DFT results

According to r2SCAN meta-GGA, In3Sb (Pmm2) has a cell volume V (4 atoms) of 111.0 Å³.

At the GGA-PBEsol level, Ti3GeO8 (Cm) shows a volume of the conventional unit cell of 269.1 Å³ and a number of formula units Z of 2.

At the r²SCAN+rVV10 level, Mg$_7$Bi (Fm$\bar{3}$m) shows a unit cell volume of 744.3 Å³ and a number of atoms in the cell of 32.

According to r2SCAN meta-GGA, CuGe$_2$O$_5$ (P2$_1$/m) has a conventional cell volume of 774.4 Å³ and a number of formula units Z of 10.

At the PBE+D3(BJ) level, HfSnS$_4$ (C2/m) shows a volume of the unit cell (12 atoms) of 267.3 Å³ and a volume per atom of 22.27 Å³.

At the PET-OMat-S+D3(BJ) (machine-learned potential) level, Mg2SCl2 (R-3m) shows a unit cell volume (hexagonal axes, Z = 3) of 301.0 Å³.

According to r2SCAN meta-GGA, Ir$_4$ZnGa$_2$Ge$_3$ (P2$_1$2$_1$2) has a volume of the unit cell of 615.6 Å³, a number of atoms in the cell of 40 and a volume per atom of 15.39 Å³.

According to GGA-PBEsol, HfZrVN$_3$ (P3m1) (remark: not the ground state; doubtful) has a cell volume (6 atoms) of 63.40 Å³.

According to DFT-LDA, titanium orthosilicate (Cmmm) has a volume of the unit cell of 106.7 Å³, a number of atoms in the cell of 12 and a volume per atom of 8.893 Å³.

At the r2SCAN meta-GGA level, RbInW$_2$O$_8$ (P$\bar{3}$m1) shows a conventional cell volume (Z = 1) of 226.6 Å³.

According to r²SCAN+U, ScAlCr2O6 (R3) has a unit-cell volume (hexagonal axes, Z = 3) of 297.0 Å³.

At the PET-MAD-S 1.6 (machine-learned potential) level, ZrAgAl (P$\bar{6}$2m) shows a cell volume (9 atoms) of 168.1 Å³.